DFT results

Task: estimate the DFT (LDA) result for alpha-MgCl$_2$.
Answer: cell volume V (hexagonal axes) 188.4 Å³, number of atoms in the cell 9 and volume per atom 20.94 Å³

Q: What does DFT-PBE give for cubic PtSi in Fm-3m, cubic?
A: The cell volume V (Z = 4) is 129.0 Å³ and the volume per atom is 16.12 Å³.

Q: What does r2SCAN+rVV10 give for monoclinic La$_6$Ge$_2$PSe$_3$ in C2/m, monoclinic?
A: The cell volume V (24 atoms) is 699.1 Å³ and the volume per atom is 29.13 Å³.

Task: estimate the DFT (r2SCAN) result for monoclinic TlSbO$_2$ in P2/c, monoclinic.
Answer: cell volume V (8 atoms) 169.3 Å³ and volume per atom 21.16 Å³